Calculations on the V$_2$AlC (0001)/bcc W (111) interface, lattice match 2 with r²SCAN+rVV10 yield a work of separation of 4.76 J m-2, a shortest interatomic distance across the interface of 2.22 Å and a junction contact potential of 0.529 eV.
With HSE06, we obtain for AgCl$_7$Cs$_2$ in I4/mmm a calculated band gap E$_g$ of 1.65 eV.
Calculations on KP$_2$S$_6$Sm in P2$_1$ with r²SCAN yield a C$_{46}$ of 2.0 GPa.
Calculations on CaGaRh$_2$ in P6$_3$/mmc with r²SCAN yield an average net Bader charge per Ca atom of 1.36 e, an average net Bader charge per Rh atom of -0.84 e and an average net Bader charge per Ga atom of 0.31 e.
With r²SCAN shifted to the HSE06 gap, we obtain for Ba$_2$C$_6$CaN$_6$O$_6$ in R$\bar{3}$ a refractive index in the long-wavelength limit of 1.82, a high-frequency dielectric constant ε$_∞$ of 3.32, a 589 nm refractive index of 1.85, a birefringence Δn at long wavelengths of 0.315, a Δn at 589 nm of 0.342 and an Abbe number of 37.
Calculations on holes in zinc orthostannate in Cmmm with HSE06 + SOC yield a S (300 K, doping 1e+18 cm⁻³) of 748 μV/K, a S (300 K, doping 1e+19 cm⁻³) of 550 μV/K, a S (300 K, doping 1e+20 cm⁻³) of 352 μV/K and a S (300 K, doping 1e+21 cm⁻³) of 159 μV/K.
Calculations on CdMgS$_4$SnZn in I$\bar{4}$ with r²SCAN yield a CBM effective mass of 0.54 m₀.
Calculations on the 3C-SiC–amorphous Si$_{0.8}$Sr$_{0.2}$O$_{1.8}$ interface with r²SCAN with hybrid band edges (remark: a learned potential made the glass; this method failed its lab check) yield a barrier height for electrons going from 3C-SiC to Si$_{0.8}$Sr$_{0.2}$O$_{1.8}$ of 3.505 eV and a barrier height for holes going from 3C-SiC to Si$_{0.8}$Sr$_{0.2}$O$_{1.8}$ of 2.468 eV.
Calculations on RhSn2 in I4/mcm (at 600 K) with r²SCAN (remark: metallic, and in good metals electrons carry most of the heat; by r2SCAN, their part is 39 W/(m K) at 300 K; the lattice part leaves out scattering by electrons, so may be too high) yield a phonon thermal conductivity of 1.2 W/m-K, a monoisotopic lattice thermal conductivity of 1.2 W/m-K, a lattice thermal conductivity κ$_L$ for 100 nm grains of 1.1 W/m-K, a lattice thermal diffusivity of 0.58 mm²/s, an isochoric heat capacity per unit volume of 2.09 MJ/(m³ K) and a heat-capacity-weighted anharmonic linewidth-to-frequency ratio in percent of 7.9.
Calculations on Al$_2$As$_2$InN in Imm2 with r²SCAN yield a calculated band gap E$_g$ of 0.46 eV.
Calculations on interstitial Li in BaTe in P63/mmc (in the growth that favours it most) with r²SCAN+rVV10 with HSE06 band edges yield an energy of formation for net charge +1 with the electron chemical potential at the VBM of -0.81 eV.
Calculations on a Ti$_{Al}$ center in a-Al$_{42.86}$N$_{14.29}$O$_{42.86}$ (arithmetic mean over sites) with r²SCAN (remark: the same calculation in HSE06 failed its lab check in oxides; a learned potential made the glass) yield a transition level ε(+/0) measured from the VBM of 2.26 eV and a transition level ε(0/−) measured from the VBM of 3.78 eV.